First-principles data

When HoIr in Pm-3m is calculated with r2SCAN+D4 (remark: 4f moments left out), the spin moment of Ir is 0.18 μB.